MnHfSnO₆ in P4₂nm by r2SCAN+U → maximum phonon frequency 788 cm^-1, average phonon frequency 386 cm^-1, ΘD from the first moment of the phonon DOS 740 K, largest phonon band gap 32 cm^-1, E_ZPE 71.7 meV per atom, specific heat cv at 298 K 0.370 kJ/(kg K)
Ca₂CdAsP in Cmc2₁ by r2SCAN+rVV10 → volume per atom 24.3 Å^3/atom
Fm-3m KI(100) on P2/c ScTaO4(010) by r2SCAN+rVV10 with HSE06 band edges → valence band step from the substrate to the film 1.46 eV, conduction band step from the substrate to the film 0.381 eV
MgZrN₂ in I4₁/amd, (110)-oriented surface, 14.1 Å film by LDA → surface electron affinity 3.43 eV
Ca6Ir5Al7 in P63/mcm by r2SCAN → reflectivity at 450 nm 48 %, reflectivity at 550 nm 45 %, reflectivity at 633 nm 49 %, reflectivity at 650 nm 50 %
SiO2 in C2221, F on O's site, site 8c at 0.16 0.22 0.95 by r2SCAN with HSE06 band edges → emission FWHM at 300 K for hole capture in charge state 0 1.06 eV
diiron arsenide in P4/nmm by BEEF-vdW → spin moment per Fe atom 2.64 μ_B [observed: ordered moment 1.28 μB (Cu2Sb type, for Fe, site M(I))]
ordered Cd₀.₄Hg₀.₂Zn₀.₄S in Cm by PBEsol → hole effective mass mh* harmonically averaged over directions 0.264 m0, Hill-averaged shear modulus GH 22.41 GPa, modulus of elasticity (Hill average) 60.50 GPa, ν_VRH 0.350, longitudinal wave speed cL in a polycrystal 4.277 km/s
BiFeO4 in I41/a by r2SCAN+U (remark: has imaginary modes; may be too low, without LO-TO splitting) → maximum phonon frequency 674 cm^-1
Ca3Al2O6 in I4/mmm by Boltzmann equation in r2SCAN → fractional contribution of intermode tunnelling to κph at T = 300 K from the phonon Boltzmann equation in r2SCAN 10.89 %, ratio of κL in the most conductive direction to that in the least conductive at 300 K (Boltzmann transport, r²SCAN) 1.81, minimum principal component of κph(300 K) from the BTE at the r²SCAN level 4.68 W/mK, mean relative spectral width of the phonon modes at 300 K from Boltzmann transport theory at the r²SCAN level 2.65 %, average lattice thermal conductivity at 300 K (r2SCAN) 7.22 W/mK
Ba2Cu2FeF12 in P-1 by r2SCAN+U shifted to the HSE06 gap → n(589 nm) at 54° from the b axis 1.51, principal index of refraction at λ = 589 nm with vibration direction 36° from c 1.74, refractive index for 589 nm light polarised at an angle of 17° to the a-axis 1.77
YbPo in Fm-3m by r2SCAN+rVV10 → 400–700 nm absorption cross section per volume of a sphere in water in the small-particle limit 4.2 μm²/μm³, 700–1350 nm absorption cross section per volume of a sphere in water in the small-particle limit 5.8 μm²/μm³
AlSn₂Ge₂ in I-4 by r2SCAN+rVV10 → crystal density 4.91 g cm⁻³, signed distance to the hull of all other phases (positive above) 122 meV per atom, cohesive energy (E_coh) 3.64 eV/atom, DOS at the Fermi level 0.42 per eV per atom
Sc₈SnSb₅ in I-4, arsenic incorporated on the antimony sublattice (site 1 of 2), 1 in 10 by HSE06 → average DOS within approximately ±0.4 eV of the Fermi level 0.797 states/eV per atom
Hf₂N₂S in Immm, fluorine incorporated on the sulfur sublattice by r2SCAN with HSE06 band edges → emission FWHM at 300 K for hole capture in charge state 0 0.51 eV
ZnNi₄O₅ in C2/m by r2SCAN+U, Reuss's bound at 300 K → B_Reuss at 300 K at the r2SCAN+U level 198.3 GPa
KYGeS4 in P21, at 600 K by r2SCAN+rVV10 → median speed of heat-carrying phonons along the highest-κ direction 1.9 km/s, median relaxation time of heat-carrying phonons along the highest-κ direction 3.0 ps
huntite-type erbium aluminum borate, negative charge carriers (e⁻) by HSE06 → maximum PF/τ at 300 K 13 ×10¹⁰ W/(m K² s), maximum PF/τ at 600 K 20 ×10¹⁰ W/(m K² s), maximum PF/τ at 900 K 20 ×10¹⁰ W/(m K² s)
ordered TiBr₂I₀.₅Cl₀.₅ in Pm by rVV10 → bulk modulus B0 17 GPa
Re2P on AlGaN2(000-1) by r2SCAN with HSE06 band edges (remark: this method failed its lab check) → n-type Schottky barrier height 1.49 eV, p-type Schottky barrier height 2.69 eV
Sr₂Rh₃PdSb₄ in P-4m2 by r2SCAN → number of 4d electrons per rhodium atom in filled states 8.6, Rh 4d-band center vs. EF (occupied states) -2.49 eV, number of 4d electrons per palladium atom in filled states 9.4, Pd 4d-band center vs. EF (occupied states) -3.35 eV, number of 5s electrons per antimony atom in filled states 1.6, Sb 5s-band center vs. EF (occupied states) -10.00 eV
Si₀.₇Al₀.₃O₁.₁₀₅N₀.₄₉₇ glass by r2SCAN+rVV10 (remark: a learned potential made the glass) → volumetric mass density 2.80 g cm⁻³
CsKSb in R-3m by r2SCAN+rVV10 → formation energy -0.55 eV/atom
Al₀.₅₀₈Pd₀.₄₉₂ in Fm-3m, substitutionally disordered alloy by r2SCAN → heat of mixing -653.6 meV per atom, regular solution parameter Ω -2.615 eV per shared site, net spin moment ms 0.00 μB per atom, crystal density 7.43 g cm⁻³, relative excess volume V^E/V_Vegard -4.3 %